Q: What does r2SCAN give for a neutral missing Mg atom (V_Mg) (site 1 of 3) in Mg₃In₂SnO₈ (magnesium indium tin oxide) (space group Cm, #8) (28-atom simulation cell, with respect to the elemental phases)?
A: The E_f is 8.97 eV.

Q: What does HSE06 give for a neutral interstitial H atom (Hᵢ) in AlGaHgS₃Se (space group P1, #1) (35-atom simulation cell, with respect to the elemental phases) (remark: doubtful: it includes the strain energy of another functional's geometry)?
A: The E_f is 1.78 eV.